Computed values

r2SCAN+rVV10 with HSE06 band edges run on Ca2SnO4(010) [Pbam]/Nb2O5(100) [C2/c] heterostructure finished: valence offset (film less substrate) = 0.07 eV, conduction offset (film less substrate) = 0.44 eV
DFT (r2SCAN) run on orthorhombic YAg2Zn10 (Fmmm, #69) finished: interband ε2 (3 eV) = 15, interband ε2 (5 eV) = 4.6
DFT (r2SCAN) run on monoclinic Au3Ga2Bi2 (C2/m, #12) finished: unscreened plasma energy of free electrons = 4.78 eV, least unscreened plasma energy over polarisations = 4.01 eV, lowest plasmon = 12.02 eV, plasmonic quality −ε1/ε2 at 633 nm = 0.45, sunlight absorbed by an opaque piece = 33 %, daylight through a 10 nm film = 20 %
r2SCAN+rVV10 run on triclinic PtSnSb2 (P-1, #2) finished: formation energy = -0.40 eV/atom
r2SCAN+rVV10 run on monoclinic C5H10N2O2 (P2_1/c, #14) finished: energy above hull = 77 meV/atom, cohesive energy = 4.48 eV/atom, density = 1.33 g/cm³
hybrid DFT (HSE06) run on monoclinic Be2I3Cl (Cm, #8) finished: calculated band gap = 5.23 eV
r2SCAN+rVV10 and r2SCAN run on Ga3AsSe3 (Cm) finished: mean longitudinal polar phonon = 25 meV
DFT (r2SCAN) run on orthorhombic MnScN2 (Pmmn, #59) finished: largest atomic moment = 3.16 μB, magnetisation = 0.00 T, lead of parallel spins over the best other order = -22 meV per magnetic atom